Calculated properties

GaGe₂Ru₃ [P4/mmm, no. 123] was studied in r2SCAN+DMFT at 600 K with a fixed double counting, where its minimum of the magnetic-ion character at the VBM and at the CBM (DMFT, 0 if gapless or if the gap is set by a wide band) equals 0.00 %.
Within r2SCAN, AsMnNdO [P4/nmm, no. 129] is found to have a Pugh's ratio B/G of 1.78, a v_l of 4.53 km s⁻¹, a transverse speed of sound of 2.57 km s⁻¹, a Debye velocity of 2.86 km s⁻¹, a T_D of 321 K and a minimum lattice thermal conductivity of 0.77 W/m·K.
Within r2SCAN+rVV10 shifted to the HSE06 gap, H₂O₆P₂Pu [P3̄m1, no. 164] is found to have a direct absorption onset at α = 1 μm⁻¹ of 4.05 eV, a computed excess of the optical onset over the energy gap of 0.58 eV, a direct absorption onset at α = 10 μm⁻¹ of 4.68 eV, an absorption coefficient at 589 nm from direct transitions of 0.00 per μm and an ideal solar cell efficiency η (thickness L = 0.5 μm, direct absorption) of 0.3 %.
Within r2SCAN, ScAgAu4 [C2/m] is found to have a principal component of the electric field gradient at the scandium site of -1.36 ×10²¹ V/m², a Sc quadrupolar asymmetry parameter η_Q of 0.66, a Sc quadrupolar coupling constant C_Q (absolute value) of 7.22 MHz, a highest pure quadrupole resonance frequency of scandium of 1.48 MHz and a principal component of the electric field gradient at the silver site of 0.65 ×10²¹ V/m².
Within r2SCAN+rVV10 with HSE06 band edges, a Ge-for-As substitution (Ge_As) in As₄Mg₅Rb₂ [Cmcm, no. 63] (site 8f at 0 0.27 0.1) is found to have a trap level E_t − E_v (0/+) of 0.31 eV, a donor ionization energy (0/+) of 1.79 eV, an acceptor ionization energy (−/0) of 0.84 eV and a trap depth E_c − E_t (−/0) of 1.27 eV.
Ni6RhGa [C2/m] was studied in r2SCAN, where its Rh atomic magnetic moment μ(Rh) equals 0.78 μB and its Ga atomic magnetic moment μ(Ga) equals -0.03 μB.
AgGeIrSr [P4/nmm, no. 129] was studied in r2SCAN, where its bulk modulus B equals 61 GPa.
A Cr-for-Cd substitution (Cr_Cd) in Cd₅S₄Te [I4̄m2, no. 119] (site 2a at 0 0 0, in the growth that favours it most) was studied in r2SCAN+rVV10 with HSE06 band edges, where its formation energy (E_F = E_g/2) equals 0.93 eV.